Simulation summary

According to HSE06, conduction electrons in Tb<sub>2</sub>MgGe<sub>2</sub> (P4/mbm) has a Seebeck coefficient at 900 K and a carrier concentration of 1e+18 cm⁻³ of 5 μV K⁻¹, a Seebeck coefficient at 900 K and a carrier concentration of 1e+19 cm⁻³ of 5 μV K⁻¹, a Seebeck coefficient at 900 K and a carrier concentration of 1e+20 cm⁻³ of 5 μV K⁻¹ and a Seebeck coefficient at 900 K and a carrier concentration of 1e+21 cm⁻³ of 5 μV K⁻¹.
At the PBEsol + spin-orbit coupling level, Pd<sub>5</sub>TlAs (P4/mmm) shows a ħω_p,a of 2.9 eV and a plasma frequency ω<sub>p</sub> along c of 3.5 eV.
According to r2SCAN, Ba<sub>3</sub>Rh<sub>3</sub>Sn (Cmcm) has a Fermi-level density of states of 0.60 per eV per atom.
According to r2SCAN, MgNi<sub>2</sub>Ge (P6<sub>3</sub>/mmc) has an absolute value of the nuclear quadrupole coupling constant of nickel of 8.29 MHz, a highest ν<sub>NQR</sub>(Ni) of 4.14 MHz, an electric field gradient (EFG) V<sub>zz</sub> at germanium nuclei of 15.2 ×10²¹ V/m², a η<sub>Q</sub>(Ge) of 0.00, an absolute value of the nuclear quadrupole coupling constant of germanium of 71.9 MHz and a highest ν<sub>NQR</sub>(Ge) of 12.0 MHz.